Task: estimate the DFT-r2SCAN result for magnesium cadmium tungsten oxide (Mg2CdWO6) [R3].
Answer: electron polaron level depth (E_CBM − ε_pol) 1.39 eV, stabilization energy due to electron self-trapping 0.47 eV and energy gain from electron self-localization on a metal or metalloid atom 0.47 eV

Q: What does DFT-r2SCAN give for foordite (tin niobate)?
A: The electron polaron level depth (E_CBM − ε_pol) is 0.91 eV and the stabilization energy due to electron self-trapping is 0.18 eV.